First-principles data

intermetallic NbWMo (P3m1, trigonal) (at a pressure of 16 GPa) was studied in RPA@r²SCAN, where its enthalpy difference with respect to the C2/m structure equals -10.34 meV atom⁻¹.